Computed values

## Ca1 Ga2 N2 (space group P-6m2, hexagonal)
HSE06 with spin-orbit coupling where it matters, at 300 K results
HSE06 density-of-states hole mass mdh: 1.12 m_e